FeNbP (F4̄3m); revTPSS; hole effective mass (harmonic mean over directions): 0.882 m_0
CdI2-type silicon disulfide; r2SCAN+D3(BJ); hole effective mass (harmonic mean over directions): 0.496 m_0
AuLaCaSSe₂ (Cmcm); r2SCAN meta-GGA; hole effective mass (harmonic mean over directions): 0.816 m_0
Mg3ZnS3Te (Pmm2); r2SCAN meta-GGA; hole effective mass (harmonic mean over directions): 0.616 m_0